Computed values

Within phonons alone in PBEsol, at 300 K, TiVB2 (Amm2, orthorhombic) is found to have an electron mean free path λ (300 K) of 8.5 nm.